Calculated properties

Q: What does PET-MAD-S 1.6 (machine-learned potential) give for Li2NbBiO6 (R-3)?
A: The cell volume V (hexagonal axes, Z = 3) is 334.4 Å³.

Q: What does r2SCAN give for Bi1 Cs1 Sn1 (P63mc, no. 186)?
A: The cell volume V (Z = 2) is 264.6 Å³.